Calculated properties

crystal  space group  system  theory  static permittivity  experiment
ordered ZnSiP0.5As1.5  C2, No. 5  +2% biaxial strain in the (001) plane  DFT-r2SCAN  13  -
SrZnCdF6  P312  -  DFT-PBEsol  8  -
Ca1 Ga2 O4  Pna21, No. 33  -  HSE06+D3  11  Ca1 Ga2 O4 (phase not stated): static permittivity 10.6 (ceramic, microwave frequency, sintered at 1275 C)
hexagonal Ga2S3  P61, No. 169  -  DFT-PBEsol  10  Ga2S3 (γ, F-43m): static permittivity 7.5 (298 K, infrared reflectivity)
ordered Mg0.5Cd0.5SiP2  I-4, No. 82  -  DFT-r2SCAN  11  -
Al1 O4 Sb1  Cmmm, No. 65  -  DFT-r2SCAN  10  Al1 O4 Sb1 (P42/mnm): static permittivity 6.3 (ceramic, at 4 GHz)
Sr2GaTaO6  I4/m  -  DFT-r2SCAN  26  Sr(Ga0.5Ta0.5)O3 (alloy, cubic): static permittivity 26.9
ordered Mg0.5Zn0.5S0.5Se0.5  Pm, No. 6  +0.8% biaxial strain in the (001) plane  DFT-PBEsol  8  -